DFT results

SrPt3Ga2 [P6/mmm]; r2SCAN (remark: without LO-TO splitting); ω$_{max}$(Γ) 236 cm⁻¹
Hg3PuO2F6 [Cmmm]; r2SCAN+rVV10; mean atomic volume 15.2 Å³/atom
La-Cu-Ag-In compound La$_3$CuAg$_2$In$_3$ [P-62m, #189]; r2SCAN; N(E$_F$) 0.62 per eV per atom
iron aluminum germanide (Fe$_2$Al$_5$Ge$_3$) [Pmma, #51]; r2SCAN; density 4.67 g/cm³; E$_{hull}$ (compound itself excluded from the hull) 74 meV/atom; atomisation energy per atom 3.98 eV per atom; electronic density of states at the Fermi level N(E$_F$) 0.23 per eV per atom